Simulation summary

## HfB12 [Fm-3m]
PBEsol+SOC results
phonon cutoff energy: 140 meV

## zinc blende MgSe, mobile electrons
PBEsol on HSE06 bands results
phonon cutoff energy: 43 meV

## L21 Ni₂ZrAl
r2SCAN meta-GGA results
phonon cutoff energy: 39 meV

## DyNi4As2 [P42/mnm]
r2SCAN meta-GGA results
phonon cutoff energy: 35 meV

## β-NaFeO2-type MgSiN₂, mobile electrons
PBEsol on HSE06 bands results
phonon cutoff energy: 129 meV